| compound | symmetry | method | result |
|---|---|---|---|
| alpha-quartz silica | P3₂21 | PET-OMAD-S (machine-learned potential) | cell volume 116.0 Å³; number of atoms in the cell 9 |
| rhombohedral SiGe | R3̄m | DFT (PBE) | cell volume (hexagonal axes) 265.1 Å³; number of formula units Z 6 |
| A15 Ti₃Hg | Pm3̄n | DFT (r2SCAN) | cell volume (Z = 2) 138.6 Å³ |
| orthorhombic CaSO | Imm2 | AM05 | cell volume 108.1 Å³; number of atoms in the cell 6 |
| tetragonal Zn₄Se₂TeS | I4̄2m | DFT (PBEsol) | cell volume 365.2 Å³; number of formula units Z 2; volume per atom 22.82 Å³ |
| tetragonal Ti₂TcSi₆ | I4/mmm | DFT (r2SCAN) | cell volume 243.2 Å³; number of formula units Z 2 |
| trigonal RbK₂PrV₂O₈ | P3̄m1 | DFT (r2SCAN) | cell volume 247.8 Å³; number of formula units Z 1; volume per atom 17.70 Å³ |
| orthorhombic BaCaZnBiAs | Cmc2₁ | DFT (PBEsol) | cell volume (20 atoms) 579.3 Å³; volume per atom 28.97 Å³ |